When Li3MgSbO5 (P-1) is calculated with r²SCAN, the formation energy is -2.23 eV/atom.
When cubic yttria (Ia-3) is calculated with r²SCAN, the formation energy is -3.87 eV/atom. When it is measured, the formation enthalpy is -1905 kJ/mol (C-type).
When ordered K0.5Na0.5GaSi (P4mm) is calculated with HSE06 (remark: doubtful: it includes the strain energy of another functional's geometry), the formation energy is -0.02 eV/atom.
When Li4Sn2S5O (Cm) is calculated with r²SCAN, the formation energy is -1.15 eV/atom.
When Co3Cd2B2 (Cmmm) is calculated with PET-OMat-S (machine-learned potential), the formation energy is 0.02 eV/atom.
When YAuS2 (R-3m) is calculated with r2SCAN+rVV10, the formation energy is -1.46 eV/atom.
We ran PBEsol on Pd2AlSn (P21/c) (2/2 superlattice) and found that its formation energy is -0.67 eV/atom.
When La3Sc2Se7 (C2/m) is calculated with r2SCAN+rVV10, the formation energy is -2.18 eV/atom.
We ran TPSS on Ta2CAs (R3m) and found that its formation energy is -0.60 eV/atom.
When Y2Ag3Au (P4mm) is calculated with r²SCAN, the formation energy is -0.48 eV/atom.
We ran r²SCAN on Cr2Pd4Cu3 (C2/m) and found that its formation energy is -0.11 eV/atom.
We ran PBEsol on RbCo2P2 (I4/mmm) and found that its formation energy is -0.63 eV/atom.
We ran r²SCAN on Rb2CuCr4O14·2H2O (P-1) and found that its formation energy is -1.63 eV/atom.
We ran r2SCAN+U+rVV10 on rubidium tetrachloromanganate(II) (I4/mmm) and found that its formation energy is -2.03 eV/atom.
We ran r²SCAN on Ag3PaF8 (I4/mmm) and found that its formation energy is -2.64 eV/atom.
When Be2FeAl3O8 (P21/m) is calculated with r2SCAN+U, the formation energy is -3.00 eV/atom.